Computed values

crystal & space group & method & remark & result \\
\hline
TiOHCl & Pmm2 & MACE-MPA-0 (machine-learned potential) & - & unit-cell volume 51.25 Å³; number of atoms in the cell 4 \\
VNbO$_{4}$ & I4$_{1}$md & GGA-PBE & - & unit-cell volume 267.1 Å³; number of formula units Z 4 \\
delafossite InCuO$_{2}$ & - & WC & - & unit-cell volume (hexagonal axes, Z = 3) 166.3 Å³ \\
Hg3 S1 Se1 Te1 & Cc & LDA & - & unit-cell volume 688.6 Å³; number of atoms in the cell 24 \\
NiZn$_{2}$Ba & R3m & r²SCAN & - & unit-cell volume (hexagonal axes, 12 atoms) 269.9 Å³ \\
CrIn$_{2}$Te$_{6}$ & P$\bar{1}$ & r2SCAN+rVV10 & - & unit-cell volume (36 atoms) 1077 Å³; volume per atom 29.93 Å³ \\
Li6Be3Si2Ge & Imm2 & r²SCAN & - & unit-cell volume (24 atoms) 288.8 Å³ \\
SnCdSi$_{2}$O$_{6}$ & C2/c & r²SCAN & - & unit-cell volume (40 atoms) 514.3 Å³; volume per atom 12.86 Å³ \\
ZnHgMg$_{2}$Te$_{4}$ & P3m1 & GGA-PBEsol & - & unit-cell volume (8 atoms) 258.8 Å³ \\
half-Heusler SnPtMg & - & GGA-PBEsol & - & unit-cell volume 247.6 Å³; number of formula units Z 4; volume per atom 20.63 Å³ \\
SnLa$_{4}$S$_{3}$ & I4/mmm & r2SCAN+D3(BJ) & - & unit-cell volume (16 atoms) 446.0 Å³ \\
Ta$_{4}$Ba$_{3}$O$_{12}$ & Im$\bar{3}$m & r²SCAN & - & unit-cell volume (38 atoms) 529.3 Å³; volume per atom 13.93 Å³ \\
pyrite-type PtSb$_{2}$ & Pa$\bar{3}$ & PET-MAD-S 1.6 (machine-learned potential) & - & unit-cell volume 276.7 Å³; number of formula units Z 4; volume per atom 23.06 Å³ \\
Pt$_{3}$CaO$_{4}$ & Pm$\bar{3}$n & MACE-MPA-0 (machine-learned potential) & - & unit-cell volume 199.7 Å³; number of atoms in the cell 16 \\
Ti$_{4}$H$_{7}$F & P$\bar{4}$3m & SevenNet-0 (machine-learned potential) & - & unit-cell volume 89.22 Å³; number of atoms in the cell 12 \\
orthorhombic GeS$_{2}$ & - & HSE & it relaxed far from the starting structure & unit-cell volume (72 atoms) 2076 Å³ \\
IrMoWO$_{9}$ & P4mm & SevenNet-0 (machine-learned potential) & - & unit-cell volume 169.9 Å³; number of formula units Z 1; volume per atom 14.16 Å³ \\
PdRhZr & Cmmm & r²SCAN & - & unit-cell volume (Z = 4) 195.8 Å³ \\
Hf$_{4}$CaN$_{6}$ & Cmcm & GGA-PBEsol & - & unit-cell volume 546.9 Å³; number of formula units Z 4 \\
Zn$_{2}$CdSb$_{3}$ & P2$_{1}$/c & r²SCAN & - & unit-cell volume 657.4 Å³; number of atoms in the cell 24; volume per atom 27.39 Å³ \\
Re$_{4}$Ca$_{3}$Ge$_{4}$ & I$\bar{4}$3m & GGA-PBEsol & - & unit-cell volume 455.8 Å³; number of atoms in the cell 22; volume per atom 20.72 Å³ \\
AlGaS$_{3}$ & Pmn2$_{1}$ & PBE+D3(BJ) & - & unit-cell volume (10 atoms) 222.3 Å³ \\
PbSn$_{3}$Se$_{3}$S & P4/mmm & PET-OMat-S (machine-learned potential) & - & unit-cell volume (8 atoms) 221.8 Å³ \\
BiPbAu & F$\bar{4}$3m & HSE & - & unit-cell volume 342.2 Å³; number of atoms in the cell 12 \\
CrDyB$_{4}$ & Pbam & r²SCAN & - & unit-cell volume 235.2 Å³; number of formula units Z 4 \\
AlIn3Ga2Sb6 & P1 & GGA-PBE & - & unit-cell volume (12 atoms) 397.6 Å³ \\
SrIBr & Pnma & vdW-DF3-opt2 & - & unit-cell volume 391.4 Å³; number of formula units Z 4; volume per atom 32.62 Å³ \\
In$_{2}$GaAlN$_{4}$ & Cm & r²SCAN & - & unit-cell volume 208.6 Å³; number of formula units Z 2 \\
LuFrS$_{2}$ & P6$_{3}$/mmc & PET-MAD-S 1.6 (machine-learned potential) & - & unit-cell volume 229.4 Å³; number of atoms in the cell 8 \\
Bi$_{8}$Se$_{7}$ & P$\bar{3}$m1 & r2SCAN+rVV10 & - & unit-cell volume (45 atoms) 1365 Å³ \\
NiPdTe$_{4}$ & P2/m & PBE+D3(BJ) & - & unit-cell volume (Z = 1) 137.0 Å³ \\
Rb4PbMg3F12 & Im-3m & r²SCAN & - & unit-cell volume 613.6 Å³; number of atoms in the cell 40 \\